Computed values

Compound & Symmetry & System & Method & Interstitial fluorine binding energy [eV] & ΔV_rel(F_i) [Å^3] & net cell magnetic moment change ΔM for one added F atom [μB] \\
\hline
orthorhombic ZnTi6N4 & Cmcm & F_i center & DFT (r2SCAN) & 2.15 & 8.0 & 0.00 \\